Simulation summary

magnesium metaborate in No. 15 by DFT (r2SCAN) => unit cell volume (Z = 4) 219.0 Å³